First-principles data

Crystal	Symmetry	Theory	Sb 5s electron count per atom (filled states)	Sb 5s-band center vs. E_F (occupied states) [eV]	Sb 5p electron count per atom (filled states)	Sb 5p-band center vs. E_F (occupied states) [eV]
cubic SnRh6Sb	Fm-3m	r²SCAN	1.6	-9.95	3.0	-4.98